Mg3Zn2O5 (Immm, #71) | MACE-MPA-0 (machine-learned potential) | cell volume 197.4 Å³ | number of formula units Z 2